(320)-oriented WOI$_2$Br surface [P4$_2$/mnm, no. 136] by DFT (r2SCAN) → surface formation energy 0.04 J/m2
Fm-3m KCl(110) on I-42d AgGaTe2(110) by r2SCAN+rVV10 → ideal work of separation (W$_{sep}$) 0.393 J/m2, shortest nearest-neighbour distance across the interface 2.46 Å, interfacial dipole -1.64 eV
Rb2WSCl5 [I4mm] by r2SCAN+U+rVV10 → hull distance 41 meV atom⁻¹, density ρ 3.87 g/cm3
trigonal Bi$_2$Cs$_3$Br$_9$, n-type conduction by HSE06 + SOC → maximum PF/τ at 300 K 3.4 ×10¹⁰ W/(m K² s), maximum PF/τ at 600 K 9.1 ×10¹⁰ W/(m K² s), maximum PF/τ at 900 K 13 ×10¹⁰ W/(m K² s)
Rb2KCl3 [Immm] by r2SCAN+rVV10 → energy spacing of the two uppermost valence bands 0.00 eV
ordered CuIn$_{0.5}$Al$_{0.5}$Se$_2$ [C2, no. 5] by AK13 → median optical excitation energy 5.108 eV
Cu$_5$Pt$_4$Co [P$\bar{1}$, no. 2] by DFT (r2SCAN) → V$_{zz}$ at the Co nucleus -2.51 ×10²¹ V/m², EFG asymmetry (Co) 0.45, size of the Co NMR quadrupolar coupling C$_Q$ 25.4 MHz, max. NQR freq. (Co) 5.34 MHz
Ni$_4$Co$_4$Mn [I4/mmm, no. 139] by DFT (r2SCAN) → average volume per atom 10.9 Å3/atom
HfLi$_2$TeO$_6$ [R3, no. 146] by DFT (r2SCAN) → C15 -13.5 GPa
cubic SrF$_2$ (111)/tetragonal KAgO (110) heterointerface by r2SCAN+rVV10 with HSE06 band edges → ΔE$_v$ (SrF$_2$ relative to KAgO) -4.57 eV, ΔE$_c$ (SrF$_2$ relative to KAgO) 1.54 eV
Sr$_6$YRhB$_6$O$_{18}$ [R$\bar{3}$, no. 148], n-type conduction by r2SCAN + SOC (remark: The electrons are so heavy that they may hop rather than move in bands, which the calculation assumes) → maximum PF/τ at 300 K 6.5 ×10¹⁰ W/(m K² s), maximum PF/τ at 600 K 5.0 ×10¹⁰ W/(m K² s), maximum PF/τ at 900 K 3.7 ×10¹⁰ W/(m K² s)
Mg2ZnAl3 [R-3m] by DFT (r2SCAN) → hyperbolic window width 0.00 eV, average imaginary part of the interband relative permittivity (800–2500 nm) 59
Nb$_3$I$_7$Cl [P3m1, no. 156] by r2SCAN+rVV10 → average Nb Bader charge 1.28 e, average I Bader charge -0.45 e, average Cl Bader charge -0.66 e
melt-quenched amorphous SiO$_2$-BaO-P$_2$O$_5$ (20 mol% BaO and 5.3 mol% P$_2$O$_5$, balance SiO$_2$) by r2SCAN+rVV10 (remark: a learned potential made the glass) → Cahill minimum lattice thermal conductivity at 300 K 0.86 W/(m K), high-temperature limit of the Cahill-Pohl minimum thermal conductivity 0.95 W/(m K), v$_L$ 4.71 km/s, shear sound velocity 2.75 km/s
CoWO3(BO3) [P21/m] by r2SCAN+U → calculated lowest direct bandgap 1.83 eV
I-42m Cu2WS4(001) on P-3m1 Er2O2Se(01-11) by r2SCAN+rVV10 with HSE06 band edges (remark: 4f levels left out) → ΔE$_v$ (Cu$_2$WS$_4$ relative to Er$_2$O$_2$Se) -1.33 eV, ΔE$_c$ (Cu$_2$WS$_4$ relative to Er$_2$O$_2$Se) -2.00 eV